DFT results

Fe2PtNi6 (C2/m) was studied in EAM (force field), where its conventional cell volume (18 atoms) equals 201.7 Å³. Within DFT (PBE), Ba₂MnCl₆ (No. 225) is found to have a unit cell volume (Z = 4) of 950.8 Å³. Mg₅PdIn (No. 123) was studied in PBEsol+SOC, where its volume of the unit cell equals 146.4 Å³ and its number of atoms in the cell equals 7. TiRe₇ (No. 10) was studied in SevenNet-0 (machine-learned potential), where its volume of the unit cell equals 120.8 Å³ and its number of atoms in the cell equals 8. Within DFT (PBEsol), Ba₂UCoO₆ (No. 225) is found to have a unit cell volume of 565.4 Å³ and a number of atoms in the cell of 40. Cr3Ga (Pm-3n) was studied in DFT (PBE), where its unit-cell volume equals 96.80 Å³ and its number of formula units Z equals 2. Within DFT (PBE), In₂NSb (No. 115) is found to have a conventional cell volume (4 atoms) of 99.11 Å³. Within r2SCAN meta-GGA, Gd₁₀Si₈O₃ (No. 191) is found to have a unit cell volume (Z = 1) of 424.8 Å³. Within r2SCAN meta-GGA, MoGeP (No. 129) is found to have a volume of the unit cell (Z = 2) of 90.65 Å³. Within SevenNet-l3i5 (machine-learned potential), Ca₂MgAuN (No. 123) is found to have a volume of the conventional unit cell of 101.0 Å³ and a number of formula units Z of 1. Within r2SCAN meta-GGA, Sc₂CoPb (No. 123) (remark: doubtful: it relaxed to a cell whose proportions differ from the given one's by over 8%) is found to have a unit cell volume of 80.03 Å³, a number of atoms in the cell of 4 and a volume per atom of 20.01 Å³. Within DFT (PBEsol), Si₃C (No. 187) is found to have a cell volume (Z = 2) of 119.4 Å³. Within r2SCAN meta-GGA, Ge₇Si₉ (No. 160) is found to have a conventional cell volume (hexagonal axes) of 1019 Å³ and a number of formula units Z of 3. NaAg4Cl5 (I4/mmm) was studied in HSE06 hybrid DFT, where its unit-cell volume equals 441.7 Å³ and its number of formula units Z equals 2. ZrS2 (P63mc) was studied in r2SCAN+D3(BJ), where its cell volume (6 atoms) equals 138.1 Å³ and its volume per atom equals 23.01 Å³. MnInSn (No. 107) was studied in MACE-MPA-0 (machine-learned potential), where its unit cell volume equals 130.6 Å³ and its number of formula units Z equals 2. Ga₂SeTe₂ (No. 166) was studied in rev-vdW-DF2, where its unit cell volume (hexagonal axes, Z = 3) equals 376.8 Å³. Mg₃Nb₂O₈ (No. 166) was studied in OFR2, where its volume of the conventional unit cell (hexagonal axes) equals 461.0 Å³ and its number of formula units Z equals 3. Within DFT (PBEsol), Ba₂SrTi₃O₉ (No. 99) is found to have a unit cell volume (Z = 1) of 186.4 Å³ and a volume per atom of 12.43 Å³. Within MACE-MPA-0 (machine-learned potential), TlGaSe₂ (No. 140) is found to have a unit cell volume of 447.9 Å³ and a number of atoms in the cell of 16. Within PET-OMat-S+D3(BJ) (machine-learned potential), TeBr₃ (No. 8) is found to have a unit cell volume of 538.0 Å³ and a number of formula units Z of 4. Within DFT (PBEsol), ScPt₂Cd (No. 123) is found to have a volume of the unit cell of 67.88 Å³ and a number of formula units Z of 1. Within r2SCAN meta-GGA, TaW₂Co₂NiB₃ (No. 38) is found to have a unit-cell volume (18 atoms) of 187.6 Å³. Within r2SCAN meta-GGA, Suzuki phase Li₆MgF₈ is found to have a unit cell volume (60 atoms) of 536.4 Å³.